r2SCAN meta-GGA predicts that Rb3GaPb4 [Pmmn] has an average Bader charge of Rb of 0.73 e, an average Bader charge of Ga of -0.32 e and an average Bader charge of Pb of -0.47 e. r2SCAN meta-GGA predicts that Nd<sub>2</sub>Ti<sub>3</sub>O<sub>8</sub>Cl<sub>2</sub> [Pbcn] has an average Bader charge of Nd of 2.25 e, an average Bader charge of Ti of 2.31 e, an average Bader charge of O of -1.24 e and an average Bader charge of Cl of -0.75 e. r2SCAN+rVV10 gives C<sub>12</sub>H<sub>18</sub>Cl<sub>2</sub>N<sub>2</sub>PdS [P-1] an average Bader charge of N of -1.15 e, an average Bader charge of H of 0.06 e, an average Bader charge of Pd of 0.60 e, an average Bader charge of C of 0.14 e, an average Bader charge of S of 0.15 e and an average Bader charge of Cl of -0.58 e. r2SCAN meta-GGA predicts that PdCuZn2 [Fm-3m] has an average Bader charge of Pd of -0.65 e, an average Bader charge of Cu of -0.04 e and an average Bader charge of Zn of 0.34 e. r2SCAN meta-GGA gives Rh<sub>3</sub>CuGa<sub>2</sub> [P-3m1] an average Bader charge of Rh of -0.52 e, an average Bader charge of Cu of 0.23 e and an average Bader charge of Ga of 0.66 e. r2SCAN+rVV10 predicts that MgAl2Te2Se2 [C2] has an average Bader charge of Mg of 1.63 e, an average Bader charge of Al of 2.12 e, an average Bader charge of Te of -1.40 e and an average Bader charge of Se of -1.53 e. r2SCAN meta-GGA predicts that HfZr<sub>4</sub>Ge<sub>4</sub> [P4<sub>1</sub>2<sub>1</sub>2] has an average Bader charge of Hf of 1.15 e, an average Bader charge of Zr of 1.34 e and an average Bader charge of Ge of -1.62 e. r2SCAN+rVV10 gives La<sub>3</sub>GaSb [P2<sub>1</sub>/m] an average Bader charge of La of 1.04 e, an average Bader charge of Ga of -1.31 e and an average Bader charge of Sb of -1.80 e.